Calculated properties

At the r2SCAN+rVV10 level, C6H4N4O2Zn in P2_12_12_1 shows a hole mass (along a) of 8.2 m_e, a hole mass (along b) of 12 m_e and a hole mass (along c) of 12 m_e. At the r2SCAN+rVV10 level, a ruthenium(10-10)/zinc gallate (100) stack shows a shortest distance across of 2.04 Å. At the GGA-PBEsol level, CaRhNiGa2 in I-4m2 shows a lowest optical phonon at the zone centre (negative if imaginary) of 109.2 cm⁻¹, a resistivity from phonons at 300 K (in the basal plane) of 20.10 μΩ cm, a resistivity from phonons at 300 K (along c) of 12.35 μΩ cm, an electron-phonon coupling constant λ of 0.301 and an electrons' mean free path at 300 K of 8.814 nm. At the HSE06 level, mercury uranium chloride (HgUCl4) in C2/c shows a calculated least direct gap of 1.58 eV. At the r2SCAN with HSE06 band edges level, Mg vacancy in MgAgSb in I-4c2 shows a transition level above valence band (0/-1) of 0.00 eV, a transition level below conduction band (0/-1) of 0.29 eV, a transition level above valence band (-1/-2) of 0.01 eV and a transition level below conduction band (-1/-2) of 0.28 eV. According to r²SCAN, the Sc-Rh-Pd-Sn compound ScRhPdSn in F-43m has a states at the Fermi level per eV per atom of its element (Sc 3d) of 0.50, a states at the Fermi level per eV per atom of its element (Rh 4d) of 0.72, a states at the Fermi level per eV per atom of its element (Pd 4d) of 0.32, a states at the Fermi level per eV per atom of its element (Sn 5s) of 0.052 and a states at the Fermi level per eV per atom of its element (Sn 5p) of 0.51. At the r2SCAN+U level, iron rhodium oxide (Fe3RhO6) in Pna2_1 shows a largest atomic moment of 3.83 μB, a magnetisation of 0.00 T and a lead of parallel spins over the best other order of -207 meV per magnetic atom. At the r²SCAN level, LaMg2Sb2 in P-3m1 shows a phonon-limited resistivity at 300 K of 63.0 μΩ cm. According to r2SCAN+U, lead nickel fluoride (PbNiF6) in R-3 (T = 300 K) has a frequency below which heat is carried in 100 nm grains (50%) of 54 cm-1 and a frequency below which heat is carried in 100 nm grains (90%) of 133 cm-1. At the r2SCAN with HSE06 band edges level, Li replacing Ca in β-CaB4O7 (remark: further charges may be stable) shows a transition level above valence band (0/-1) of 1.66 eV and a transition level below conduction band (0/-1) of 6.93 eV. According to GGA-PBEsol, yttrium indium oxide (Y3InO) in Pm-3m has a bulk modulus of 90 GPa. According to r2SCAN+U, MnSi2O6 in P4_2/mnm has a bulk modulus of 288 GPa. According to r2SCAN shifted to the HSE06 gap, radium cerium oxide (Ra2CeO4) in Pbam has a refractive index at 589 nm (along a) of 2.01, a refractive index at 589 nm (along b) of 2.05 and a refractive index at 589 nm (along c) of 2.08. According to TPSS, O replacing Cl (2-fold site) in magnesium thallium chloride (MgTl2Cl4) in C2/m (12.5% O-doped) has a calculated gap between filled and empty levels of 0.957 eV. At the HISS level, the Mg-Fe-Pt-Pd compound Mg4FePt5Pd4 in Cm (middle pair) (remark: doubtful: it includes the strain energy of another functional's geometry) shows an interaction energy of the pair (negative for attraction) of 1.125 eV. According to HSE06, sodium silver aluminum fluoride (NaAg2AlF8) in C2/m has a calculated band gap of 2.94 eV. According to r2SCAN+U shifted to the HSE06 gap, calcium manganese fluoride (CaMn2F10) in C2 has a refractive index at long wavelengths of 1.58, an electronic permittivity of 2.48, a refractive index at 589 nm of 1.60, a birefringence at long wavelengths of 0.100, a birefringence at 589 nm of 0.105 and a Abbe number of 30. According to r²SCAN, La2O2Se in P-3m1 (T = 600 K) has a lattice thermal conductivity within one 100 nm grain (a) of 3.8 W/(m K), a lattice thermal conductivity within one 100 nm grain (b) of 3.8 W/(m K) and a lattice thermal conductivity within one 100 nm grain (c) of 2.9 W/(m K). At the r²SCAN level, barium silver magnesium fluoride (BaAg2MgF6) in P2_1/c shows an electron density of states mass of 0.52 m_e, an effective density of conduction states at 300 K of 9.5e+18 per cm³, a distance to the next conduction band of 1.92 eV, a hole mass of 9.1 m_e, a hole density of states mass of 12 m_e and an effective density of valence states at 300 K of 1e+21 per cm³. At the HSE06 with spin–orbit coupling level, Ag3AsO4 in R3c shows a undoped Seebeck coefficient with scattering by density of states (900 K) of -760 μV/K. According to r2SCAN+D3(BJ), C8H12 in C2/c (at 4 GPa) has a longest distance from C to its first shell of neighbours of 1.525 Å and a change in volume of -18.15 %. At the r²SCAN level, bismuth magnesium oxide (Bi2MgO4) in C2/m shows a bulk over shear modulus of 1.70, a longitudinal sound speed of 3.63 km/s, a transverse sound speed of 2.08 km/s, a mean sound speed of 2.32 km/s, a Debye temperature of 279 K and a minimum lattice thermal conductivity of 0.71 W/(m K). At the r²SCAN level, the Ba-Sr-Mg-Ag compound BaSrMgAg in Amm2 shows a mean Bader charge (Ba) of 1.03 e, a mean Bader charge (Sr) of 1.14 e, a mean Bader charge (Mg) of -0.25 e and a mean Bader charge (Ag) of -1.92 e. According to GGA-PBEsol, aluminum tantalum oxide (AlTaO4) in F-43m (lattice fixed to that of AlVO4) has a lowest optical phonon at the zone centre (negative if imaginary) of -215.0 cm⁻¹.